DFT results

We ran Boltzmann equation in the hybrid HSE06 on Te2O5 in P21212 (temperature: 300) and found that its average lattice thermal conductivity at room temperature from the Boltzmann transport equation (HSE06) is 5.33 W/(m·K), its smallest principal value of the lattice thermal conductivity tensor at room temperature (HSE06) is 2.31 W/(m·K), its HSE06 anisotropy ratio (max/min) of the lattice thermal conductivity at room temperature is 3.6, its mean fractional phonon linewidth ⟨Γ/ω⟩ at room temperature from HSE06 is 1.5 % and its relative coherence contribution to the lattice thermal conductivity at room temperature (BTE, HSE06) is 4.85 %.

When KNbSe2 in P63/mmc (temperature: 300) is calculated with Boltzmann equation in the hybrid HSE06, the average lattice thermal conductivity at room temperature from the Boltzmann transport equation (HSE06) is 8.22 W/(m·K), the phonon thermal conductivity κph in the direction where it is lowest, from the Boltzmann equation with HSE06 at room temperature is 3.86 W/(m·K), the max/min LTC anisotropy at room temperature (DFT-HSE06 + BTE) is 2.69, the average phonon broadening relative to mode frequency at room temperature from the BTE with the HSE06 hybrid functional is 0.76 % and the relative coherence contribution to the lattice thermal conductivity at room temperature (BTE, HSE06) is 1.49 %.